Compound & Symmetry & Functional & Result \\
\hline
HgZn4S2Te3 & Cm & HSE06 hybrid DFT & volume of the unit cell 524.3 Å³; number of atoms in the cell 20 \\
Sr3Fe3SbSi2O14 & P321, no. 150 & HSE06 hybrid DFT & volume of the unit cell (Z = 1) 310.5 Å³; volume per atom 13.50 Å³ \\